SrH2SO (P21/m) was studied in r2SCAN+rVV10, where its enthalpy of formation equals -1.56 eV per atom.

the Cd-Tl-Bi compound CdTl3Bi (I4mm) was studied in r2SCAN+rVV10, where its enthalpy of formation equals 0.03 eV per atom.

Within r2SCAN+rVV10, LaOs2GeSi (I4mm) is found to have an enthalpy of formation of -0.61 eV per atom.

Within DFT (r2SCAN), NbTi3CN3 (R3m) is found to have an enthalpy of formation of -1.57 eV per atom.

Within HSEsol, CsBaBr3 (R-3) is found to have an enthalpy of formation of -2.22 eV per atom.

calcite-type ScBO3 was studied in BEEF-vdW, where its enthalpy of formation equals -3.04 eV per atom.

the lithium osmium fluoride Li2OsF6 (P42/mnm) was studied in DFT (r2SCAN), where its enthalpy of formation equals -2.50 eV per atom.

LiVMo3O12 (P1) was studied in r2SCAN+rVV10, where its enthalpy of formation equals -2.20 eV per atom.

Within DFT (r2SCAN), the tungsten boride W2B (I4/mcm) is found to have an enthalpy of formation of -0.27 eV per atom. As measured, W2B (I4/mcm) has a formation enthalpy of -65.3 kJ/mol (tetragonal C16 CuAl2-type, 298 K).

BiMgO4B (Pnma) was studied in hybrid DFT (HSE06), where its enthalpy of formation equals -2.11 eV per atom.

RuO5P (P4/n) was studied in DFT (r2SCAN), where its enthalpy of formation equals -1.64 eV per atom.

the In-Pb compound InPb3 (Pm-3m) was studied in r2SCAN+rVV10, where its enthalpy of formation equals 0.01 eV per atom.